At the r2SCAN level, the (101) surface of Y2BiO2 [I4/mmm] (top layer a half layer of Bi, then O) shows an E_vac − EF of 3.94 eV.